Calculations on KTl2MoF6 (Fm-3m) with r2SCAN+U yield an energy above the ground-state hull of 14 meV/atom, a volumetric mass density of 5.88 g cm⁻³ and a ΔEf with SOC of -2.480 eV/atom. Measurements on KTl2MoF6 (Fm-3m) find a density of 6 g/cm³ (elpasolite, powder).
Calculations on triclinic TlCoFe₂Br₈ (P1, no. 1) with r2SCAN+U+rVV10 yield an energy above the ground-state hull of 80 meV/atom, a volumetric mass density of 4.65 g cm⁻³ and a ΔEf with SOC of -0.671 eV/atom.
Calculations on monoclinic C₈H₁₈Cl₄N₂O₄Pt (P2₁/c, no. 14) with r2SCAN+rVV10 yield an energy above the ground-state hull of 134 meV/atom, a cohesion energy of 4.21 eV/atom, a volumetric mass density of 2.55 g cm⁻³ and a ΔEf with SOC of -0.532 eV/atom.
With r2SCAN+rVV10, we obtain for monoclinic AmBrCl₂ (Pm, no. 6) an energy above the ground-state hull of 5 meV/atom, a cohesion energy of 3.89 eV/atom, a volumetric mass density of 6.27 g cm⁻³ and a ΔEf with SOC of -2.233 eV/atom.